Calculated properties

We ran hybrid DFT (HSE06) on a (001)-oriented surface of potassium tetraiodoaurate (KAuI4) [P21/c, No. 14] (t_film = 6.8 Å) and found that its surface electron affinity is 4.7 eV.
We ran r2SCAN+U on Fe1 Ge2 O16 Ta1 Ti4 [C2/m, No. 12] and found that its volume is 10 Å³ per atom.
We ran DFT (r2SCAN) on the vacancy–Ge complex (V_O–Ge_Al) in α-aluminum oxide (remark: Ge_Al–v_O can rearrange into a lower defect) and found that its metastable transition level above valence band (+3/+2) is 1.48 eV and its metastable transition level above valence band (+2/+1) is 1.45 eV.
We ran hybrid DFT (HSE06) on a thin film exposing the (110) face of Al1 Mn1 Pt2 (approx. thickness 12 Å, In instead of the outermost Al) and found that its work function is 4.4 eV.
When carbon ditelluride (CTe2) [P-3m1, No. 164] is calculated with rVV10, the volume is 22 Å³ per atom.
We ran SevenNet-l3i5 (machine-learned potential) on PbCd2SnS4 [Pmmm] and found that its shear modulus (Hill average) is 25.68 GPa, its Young's modulus (Hill average) is 67.33 GPa, its Poisson's ratio (Hill average) is 0.311, its longitudinal speed of sound in a polycrystal is 3.938 km/s, its transverse speed of sound in a polycrystal is 2.063 km/s and its elastic Debye temperature is 240.3 K.
When Ba2 Eu1 Np1 O6 [P-1, No. 2] is calculated with r2SCAN+U, the states at the Fermi level per eV per atom of its element (Ba 5d) is 0.014, the states at the Fermi level per eV per atom of its element (Eu 5d) is 0.003, the states at the Fermi level per eV per atom of its element (Eu 4f) is 4.76, the states at the Fermi level per eV per atom of its element (Np 6d) is 0.011, the states at the Fermi level per eV per atom of its element (Np 5f) is 0.23 and the states at the Fermi level per eV per atom of its element (O 2p) is 0.032.
We ran hybrid DFT (HSE06) on Ag on Zn's site next to Cl on O's site in wurtzite ZnO [P63mc] (remark: shallow levels aren't counted) and found that its highest stable charge is 1 e and its lowest stable charge is 0 e.
We ran a fit to the RPA's screening (on r2SCAN's bands) on LuInO3 [R-3] and found that its inverse range of the screening is 1.45 Å⁻¹.
We ran PET-MAD-S 1.6 (machine-learned potential) on Mg1 Se3 Te1 Zn3 [P3m1, No. 156] and found that its lowest optical phonon at the zone centre (negative if imaginary) is 40.56 cm⁻¹, its mean lattice thermal conductivity at 300 K is 11.59 W/(m K), its lattice thermal conductivity across the c axis at 300 K is 12.81 W/(m K), its lattice thermal conductivity along the c axis at 300 K is 9.140 W/(m K) and its mean lattice thermal conductivity at 300 K with a single isotope of each element is 12.21 W/(m K).
When thorium selenite (Th(SeO3)2) [P21/c, No. 14] is calculated with DFT (r2SCAN), the energy of formation is -2.0 eV per atom.
When Ag2 Ge1 Mg1 O4 [I-4, No. 82] is calculated with an optimally tuned hybrid (PBE-based), the tuned share of exact exchange at short range is 41.3 % and the spread of the Wannier function that it's tuned on is 0.75 Å².